Calculated properties

Formula	Symmetry	Functional	Cell volume (hexagonal axes) [Å³]	Number of atoms in the cell	Volume per atom [Å³]
Rh4PtSi2	R-3m	DFT (r2SCAN)	301.2	21	14.34